formula & symmetry & theory & computed conduction band minimum relative to the small hole polaron level, with any spin-orbit correction to E$_g$ [eV] \\
\hline
CdZn(NH$_2$)F$_3$ & P2$_1$ & derived from HSE06, and from the study of self-trapping (r²SCAN, with the carrier's self-interaction removed), with any spin-orbit correction & 2.15 \\